Calculated properties

Crystal; Space group; Theory; Lowest Γ-point optical vibrational wavenumber [cm⁻¹]; Highest phonon frequency at Γ with the non-analytical term correction [cm⁻¹]; Mean polar phonon frequency [cm⁻¹]
Sc₂CBr₂; R-3m; r²SCAN+rVV10; 84; 609; 193